Simulation summary

Tl3Tb2YS6 (space group C2/m)
functional: r2SCAN+rVV10 shifted to the HSE06 gap
remark: 4f levels left out
calculated energy difference ΔE (absorption onset minus band gap): 1.09 eV
direct absorption onset at α = 10 μm⁻¹: 3.68 eV
linear absorption coefficient (direct transitions, 589 nm): 0.00 per μm
ideal solar conversion efficiency of a 0.5 micron thick PV cell without phonon-assisted absorption: 1.7 %

Mo2FeGaN (space group P4/mmm, No. 123)
functional: r²SCAN
average Bader volume per Mo atom: 14.7 Å^3
average Bader volume per Fe atom: 11.1 Å^3
average Bader volume per Ga atom: 14.9 Å^3
average Bader volume per N atom: 8.1 Å^3